Computed values

* cubic CaAg2Sn (space group Fm-3m), 119Sn Mössbauer spectrum: r²SCAN Sn Mössbauer isomer shift with respect to CaSnO3 or SnO2 1.82 mm/s, tin quadrupole splitting Δ 0.00 mm/s
* trigonal BaPtTeO6 (space group P312): r²SCAN volume per atom 15.5 Å³ per atom
* TiTaSbO6 (space group P-31c): r²SCAN Ti–O nearest-neighbor distance 1.96 Å, Ta–O nearest-neighbor distance 1.99 Å, Sb–O nearest-neighbor distance 2.31 Å
* FeB-type MnB: PBEsol+DMFT at 600 K with a fixed double counting minimum of the magnetic-ion character at the VBM and at the CBM (DMFT, 0 if gapless or if the gap is set by a wide band) 0.00 %, average long-lived magnetic moment of the Mn atoms from DMFT 1.31 μB
* trigonal Rb2NaCoH6 (space group P-3m1): rMS-RPBEl volume per atom 18.2 Å³ per atom
* tetragonal Hf2Ge (space group I4/mcm), uniaxially strained by +3% along [110], zero transverse strain: r²SCAN+D3(BJ)+SOC density of states within about 0.2 eV of the Fermi energy 0.379 states/eV per atom, uniaxial tensile stress (negative in compression) 7.256 GPa
* hexagonal ScHf2Ti3 (space group P-62m): r²SCAN mean imaginary dielectric constant ε₂ due to interband transitions at wavelengths of 800 to 2500 nm 38
* tetragonal MgGa2SnN4(100) slab (space group I-4): r²SCAN surface formation energy 2.16 J/m²
* hexagonal Tb2OSeF2 (space group P6_3/m): r²SCAN CBM effective mass 2.20 m₀
* R-3m PtCoO2(01-12) on R-3m NaInSe2(10-14): r²SCAN+rVV10 with HSE06 band edges (remark: this method failed a lab check: a barrier's change between two metals on one substrate) n-type Schottky barrier 0.392 eV, p-type Schottky barrier 1.39 eV
* tetragonal Ca2NiF6 (space group P4_2/mnm): r²SCAN+U ab-plane effective electron mass 32 m₀
* orthorhombic Mg2CoB6 (space group Pbam): r²SCAN 44 component of the elastic stiffness tensor in Voigt notation 112 GPa, 55 component of the elastic stiffness tensor in Voigt notation 123 GPa, 66 component of the elastic stiffness tensor in Voigt notation 213 GPa
* amorphous Al74Si26 oxynitride with 43% N: r²SCAN+rVV10 (remark: a learned potential made the glass) isochoric specific heat capacity from harmonic phonons at 100 K 0.205 kJ/(kg K), isochoric specific heat capacity from harmonic phonons at 150 K 0.372 kJ/(kg K), isochoric specific heat capacity from harmonic phonons at 200 K 0.523 kJ/(kg K), isochoric specific heat capacity from harmonic phonons at 250 K 0.651 kJ/(kg K), isochoric specific heat capacity from harmonic phonons at 300 K 0.754 kJ/(kg K), isochoric specific heat capacity from harmonic phonons at 400 K 0.902 kJ/(kg K)
* monoclinic ordered Na1.5Li0.5ThS3 (space group C2/m): r²SCAN shifted to the HSE06 gap E_onset (direct absorption, α = 1/μm) 3.96 eV, calculated offset of the absorption onset above the band gap 0.22 eV, E_onset (direct absorption, α = 10/μm) 4.19 eV, α_direct at λ = 589 nm 0.00 per μm, ideal solar cell efficiency for a 0.5 μm thick absorber with direct absorption only 0.1 %
* monoclinic Mn3Sb(PO4)4 (space group Cm): r²SCAN+U volume per atom 12.2 Å³ per atom
* a-Se73Te18Si9: r²SCAN (remark: a learned potential made the glass) static dielectric constant ε0 13.443
* tetragonal La2TiZnAs2O2 (space group P-4m2): r²SCAN volume per atom 19.3 Å³ per atom
* tetragonal IrAgZn2 (space group P4/mmm): r²SCAN EFG tensor eigenvalue Vzz for Ag -0.58 ×10²¹ V/m², η of the EFG at Ag 0.00, EFG tensor eigenvalue Vzz for Zn 1.38 ×10²¹ V/m², η of the EFG at Zn 0.00, unsigned quadrupole coupling constant (QCC) of Zn 4.08 MHz, highest-frequency Zn NQR line 1.22 MHz
* orthorhombic TlH2SCl (space group Pmma): r²SCAN+rVV10 unsigned quadrupole coupling constant (QCC) of Cl 3.32 MHz, highest-frequency Cl NQR line 1.72 MHz
* boron carbide (B13C2), at 600 kelvin: r²SCAN frequency at 50% cumulative lattice thermal conductivity 177 cm-1, frequency at 90% cumulative lattice thermal conductivity 436 cm-1
* HgAl2S4 (space group I-4), (001) surface, ending in half a plane of Al over 2 S, from the bulk band edges: HSE06 surface ionization potential 8.02 eV
* cubic Ba2P (space group Fm-3m): PBEsol (remark: doubtful: two programs disagree under PBEsol) EPC constant λ 0.457
* tetragonal VMnAl2 (space group P4/mmm): r²SCAN (remark: doubtful) formation enthalpy -0.31 eV atom⁻¹
* tetragonal LiRuTeO6 (space group P4_2nm): r²SCAN largest sphere-integrated spin magnetic moment 1.49 μB, E(best non-AM order) − E(best AM order) -20 meV per magnetic atom